compound	space group	theory	result	lab value
Ta3In	Pm-3n	r2SCAN meta-GGA	theoretical density 14.68 g/cm³; atomisation energy per atom 6.49 eV atom⁻¹; Fermi-level density of states 1.60 per eV per atom	-
beta-CrPO4	-	r2SCAN+U	theoretical density 3.93 g/cm³	-
CoCrVO7	P1	r2SCAN+U	theoretical density 3.43 g/cm³; energy relative to the most stable decomposition products 66 meV atom⁻¹	-
Rb2TlSn3F9	P3c1	r2SCAN meta-GGA	theoretical density 4.75 g/cm³; energy relative to the most stable decomposition products 33 meV atom⁻¹; atomisation energy per atom 3.93 eV atom⁻¹	-
YNbC2	P6_3/mmc	r2SCAN meta-GGA	theoretical density 6.34 g/cm³; atomisation energy per atom 6.94 eV atom⁻¹; Fermi-level density of states 0.31 per eV per atom	-
perovskite SrPdH3	-	DFT (PBEsol)	theoretical density 6.00 g/cm³; Fermi-level density of states 0.13 per eV per atom	-
LuIr3Te6	R-3	r2SCAN+D4	theoretical density 9.76 g/cm³; energy relative to the most stable decomposition products 62 meV atom⁻¹	-
CaPdIn	P-62m	r2SCAN meta-GGA	theoretical density 6.42 g/cm³; energy relative to the most stable decomposition products 23 meV atom⁻¹; atomisation energy per atom 3.61 eV atom⁻¹; Fermi-level density of states 0.59 per eV per atom	-
Cs3PdBi	Cmcm	r2SCAN+rVV10	theoretical density 5.24 g/cm³; energy relative to the most stable decomposition products 118 meV atom⁻¹; atomisation energy per atom 2.18 eV atom⁻¹	-
NaCuF3	Pbam	r2SCAN meta-GGA	theoretical density 3.97 g/cm³; energy relative to the most stable decomposition products 29 meV atom⁻¹; atomisation energy per atom 3.81 eV atom⁻¹	-
KZnSb	P4/nmm	HSE06 hybrid DFT	theoretical density 4.29 g/cm³; energy relative to the most stable decomposition products 43 meV atom⁻¹	-
ThSb2N	I4/mmm	r2SCAN+rVV10	theoretical density 7.49 g/cm³; energy relative to the most stable decomposition products 104 meV atom⁻¹; atomisation energy per atom 5.20 eV atom⁻¹; Fermi-level density of states 0.21 per eV per atom	-
Cs3YH6	P2_1/c	DFT (PBE)	theoretical density 3.16 g/cm³; energy relative to the most stable decomposition products 79 meV atom⁻¹; atomisation energy per atom 2.26 eV atom⁻¹	-
K2NaGaAs2	Ibam	r2SCAN meta-GGA	theoretical density 3.25 g/cm³; atomisation energy per atom 2.54 eV atom⁻¹	density 3.25 g/cm³ (X-ray density)
RbAuBr4	P2_1/c	r2SCAN meta-GGA	theoretical density 4.80 g/cm³; atomisation energy per atom 2.47 eV atom⁻¹	RbAuBr4 (phase not stated): density 4.92 g/cm³ (pycnometry)
NaMnGa2O5	P-1	r2SCAN+U	theoretical density 4.34 g/cm³; energy relative to the most stable decomposition products 35 meV atom⁻¹	-